First-principles data

r2SCAN run on Ba1 Mo1 N3 Na1 (space group C2/c, No. 15) finished: conduction-band effective mass = 1.90 m₀
HSE06 run on BaPbSn2F8 (space group Imm2) (remark: doubtful) finished: conduction-band effective mass = 1.33 m₀